Simulation summary

| compound | symmetry | functional | rise of the phonon-limited resistivity with temperature at 300 K in r2SCAN, with any correction for spin-orbit coupling [% per K] |
|---|---|---|---|
| intermetallic ReIr | P-6m2 | Ziman's formula (on r2SCAN's electron-phonon coupling, with PBEsol's spin-orbit correction) | 0.366 |